First-principles data

Crystal & Symmetry & System & Functional & Remark & Result & expt. \\
\hline
Cs$_2$PSe$_5$ & P$\bar{1}$ & electron transport & HSE06+SOC & - & thermopower S with 1e+18 carriers/cm³ at 300 K -564 μV K⁻¹; thermopower S with 1e+19 carriers/cm³ at 300 K -367 μV K⁻¹; thermopower S with 1e+20 carriers/cm³ at 300 K -179 μV K⁻¹; thermopower S with 1e+21 carriers/cm³ at 300 K -32 μV K⁻¹ & - \\
NaO$_3$ & Imm2 & - & r2SCAN & - & hull distance 31 meV per atom; cohesive energy 3.02 eV atom⁻¹; theoretical density 2.28 g cm⁻³ & - \\
monoclinic Cu2SiS3 & Cc & interstitial S & HSE06 & further charges may be stable & (0/-2) thermodynamic transition level above the valence band edge 1.83 eV; (0/-2) thermodynamic transition level below the conduction band edge 0.63 eV & - \\
CoMn$_3$AsP$_3$ & Pm & - & r2SCAN & - & occupation n_3d per Mn atom 5.9; Mn 3d-band center vs. E$_F$ (occupied states) -2.67 eV; occupation n_3d per Co atom 8.0; Co 3d-band center vs. E$_F$ (occupied states) -2.30 eV; occupation n_4s per As atom 1.6; As 4s-band center vs. E$_F$ (occupied states) -12.04 eV & - \\
Mn$_6$Li$_5$O$_{12}$ & P1 & - & HSE06 & - & calculated band gap E$_g$ 2.70 eV & - \\
NbP & I4$_1$md & dilute F replacing P & r2SCAN & with a chemical potential of -1.6 eV for the replaced atom & E$_{sol}$ relative to the pure solute element -1.28 eV & - \\
In$_2$Zn$_3$S$_6$ & P3m1 & electron transport & r²SCAN+SOC & The undoped crystal's own electrons and holes change the coefficient by 10 μV/K or more up to 10¹⁸ per cm³ at 600 K and up to 10¹⁹ at 900 K, and the second set's often at heavier doping and lower temperature too. Those values hang on the gap, and on giving electrons and holes the same relaxation time. r2SCAN usually makes a gap too narrow. HSE06 gives these bands a gap of 0.74 eV & thermopower S with 1e+18 carriers/cm³ at 900 K -115 μV K⁻¹; thermopower S with 1e+19 carriers/cm³ at 900 K -182 μV K⁻¹; thermopower S with 1e+20 carriers/cm³ at 900 K -125 μV K⁻¹ & - \\
V$_2$FeSe$_4$ & C2/m & - & r2SCAN & - & maximum spin moment within an atomic sphere 3.48 μ_B & - \\
Sn$_2$Pb$_2$MgTe$_5$ & Imm2 & - & LAK & - & calculated band gap E$_g$ 0.35 eV & - \\
FeSbO$_4$ & I4$_1$md & - & r²SCAN+U & - & shear modulus G 103 GPa; elastic modulus 265 GPa & - \\
YHo$_2$Li$_3$Te$_6$ & C2/m & - & r²SCAN+rVV10 & 4f levels left out & hull distance 0.0 meV per atom; theoretical density 5.93 g cm⁻³; DFT+SOC formation energy -1.509 eV atom⁻¹ & - \\
Na$_{5}$PuO$_{6}$ & C2/m & - & r2SCAN & - & average phonon frequency of the Na atoms 209 cm-1; average phonon frequency of the Pu atoms 174 cm-1; average phonon frequency of the O atoms 384 cm-1 & - \\
TeO2 & C2/c & at 600 K & r²SCAN+rVV10 & - & frequency at 50% cumulative lattice thermal conductivity 59 cm-1; frequency at 90% cumulative lattice thermal conductivity 333 cm-1 & - \\
ZrSiO$_4$ & I4$_1$/amd & defect pair of Al replacing Si and Y replacing Zr & PBE0 & - & (0/-1) thermodynamic transition level above the valence band edge 0.80 eV; (-1/-2) thermodynamic transition level above the valence band edge 1.54 eV & - \\
Y6P5F & C2/m & - & r2SCAN & - & average QTAIM atomic volume of Y 15.6 Å^3; average QTAIM atomic volume of P 30.7 Å^3; average QTAIM atomic volume of F 17.2 Å^3 & - \\
RhNb$_4$Ta$_5$ & P4/mmm & - & r2SCAN & - & product of resistivity and electron mean free path along the least favourable axis 15.6 ×10⁻¹⁶ Ω m² & - \\
CuLaGe & P$\bar{6}$m2 & -0.75% (0001) biaxial strain & MACE-MPA-0 (machine-learned potential) & - & E$_{strained}$ − E$_{unstrained}$ 0.932 meV per atom; avg. in-plane stress (+ = tension) -0.886 GPa & - \\
B2 TiCo & Pm-3m & +2.25% shear strain between [001] and [110] & PBEsol+DMFT & - & max. long-lived d moment (PM state) 0.491 μ_B; maximum equal-time d-shell moment 1.626 μ_B; quasiparticle mass enhancement 1/Z 1.707 & - \\
In$_2$Te$_3$ & Cc & - & r²SCAN and r²SCAN+rVV10 & signs depend on the cell's orientation & linear electrooptic coefficient r33 (electronic only) 12.2 pm/V; linear electrooptic coefficient r13 (electronic only) -2.90 pm/V; linear electrooptic coefficient r11 (electronic only) 4.08 pm/V; linear electrooptic coefficient r51 (electronic only) -2.74 pm/V; linear electrooptic coefficient r53 (electronic only) 1.09 pm/V; linear electrooptic coefficient r23 (electronic only) -1.15 pm/V & - \\
BaAg2SnSb2 & P-3m1 & - & r²SCAN+rVV10 & - & product of resistivity and electron mean free path along the least favourable axis 256 ×10⁻¹⁶ Ω m² & - \\
In$_7$Pt$_2$Ca & I4/mmm & - & r²SCAN+rVV10 & - & theoretical density 8.99 g cm⁻³; formation energy ΔE$_{cp}$ relative to the most competing phases 0 meV per atom; cohesive energy 3.83 eV atom⁻¹; DOS at E$_F$ 0.30 per eV per atom & - \\
Cu3InSnSe2 & R-3m & - & PBEsol & - & elastic tensor component C$_{33}$ 123.8 GPa; elastic tensor component C$_{44}$ 22.28 GPa; Hill-averaged Poisson ratio 0.329; polycrystalline P-wave velocity 3.342 km/s; polycrystalline shear wave velocity 1.688 km/s; Debye temperature (elastic) 213.1 K & - \\
AmKGeS$_4$ & P2$_1$ & - & r²SCAN+rVV10 & - & electron effective mass 11.00 mₑ & - \\
Sr$_4$GeTe$_2$ & I$\bar{4}$2d & - & r2SCAN & - & formation energy per atom -1.40 eV atom⁻¹ & - \\
Cd$_2$GeAs$_4$ & Pnma & - & r2SCAN & - & occupation n_4d per Cd atom 10; VBM-referenced center of mass of the occupied Cd 4d partial DOS -9.02 eV; occupation n_4s per Ge atom 1.4; VBM-referenced center of mass of the occupied Ge 4s partial DOS -9.51 eV; occupation n_4p per Ge atom 2.4; occupation n_4s per As atom 1.7 & - \\
Mg$_2$Rb$_2$S$_3$ & C2/m & - & r²SCAN+rVV10 & - & hole eff. mass (b direction) 0.74 mₑ; m$_h$* (⊥ bc plane) 15 mₑ; c-axis hole mass m$_h$,c 24 mₑ & - \\
amorphous Ge23Sb18Se59 & - & - & r²SCAN+rVV10 & a learned potential made the glass; its conductivities tend to be high & Cahill–Pohl κ$_{min}$ at 300 K 0.29 W/m-K; Cahill-Pohl minimum thermal conductivity at high temperature 0.29 W/m-K; longitudinal elastic wave speed 2.38 km/s; transverse sound speed c$_T$ 1.32 km/s & - \\
BaSnSi3O9 & P-6c2 & - & r2SCAN & - & slope of ω(P) for the highest-energy phonon 7.3 cm-1/GPa; Grüneisen parameter γ$_i$ of the highest-wavenumber mode 0.78; minimum Grüneisen coefficient of vibrational modes with wavenumbers of at least 50 cm-1 -1.8; bulk modulus 119 GPa & - \\
NaNpO$_5$P & C2/c & - & r2SCAN & - & c-axis hole mass m$_h$,c 1.7 mₑ; hole eff. mass (b direction) 34 mₑ; m$_h$* (⊥ bc plane) 39 mₑ & - \\
NiIr$_3$ & P$\bar{6}$m2 & - & HSE06 & - & D(E) averaged from about 0.2 eV below to about 0.2 eV above E$_F$ 0.967 states/eV per atom; Fermi velocity averaged over the Fermi surface 4.775 10⁵ m/s & - \\
Ni$_{31}$Si$_{12}$ & P321 & - & vdW-DF3-opt2 & - & G$_{iso}$ 67.3 GPa; isotropic modulus of elasticity E 182 GPa; isotropic transverse contraction ratio 0.355; elastic tensor component C$_{11}$ 312 GPa; elastic tensor component C$_{12}$ 172 GPa; elastic tensor component C$_{13}$ 152 GPa & Ni31Si12 (P321): Young's modulus 177 GPa (average in polycrystalline thin film) \\
ordered MgSn$_{0.75}$Ge$_{0.25}$As$_2$ & P1 & - & LDA & - & electron effective mass 0.05 mₑ & - \\